DFT (r2SCAN) run on Ba2PrOsO6 [#12] (remark: without scattering by spins) finished: phononic thermal conductivity κph parallel to the crystallographic a axis at room temperature from the BTE at the r2SCAN level = 1.88 W/(m·K), phonon thermal conductivity along b at room temperature from r²SCAN Boltzmann transport calculations = 1.75 W/(m·K), c-axis lattice thermal conductivity at room temperature from the Boltzmann transport equation with r2SCAN = 1.93 W/(m·K), average LTC at room temperature excluding isotope scattering, from r2SCAN Boltzmann transport calculations = 1.87 W/(m·K), largest principal value of the r2SCAN BTE lattice thermal conductivity tensor at room temperature = 1.96 W/(m·K)
r²SCAN shifted to the HSE06 gap run on CaBiTaO5 [#61] finished: lowest photon energy with direct absorption coefficient α_dir ≥ 1 μm⁻¹ = 4.54 eV, computed E_onset − Eg = 0.21 eV, lowest photon energy with direct absorption coefficient α_dir ≥ 10 μm⁻¹ = 4.98 eV, direct contribution to the absorption coefficient at 589 nm = 0.00 per μm, ideal solar conversion efficiency of a 0.5 micron thick PV cell without phonon-assisted absorption = 0.0 %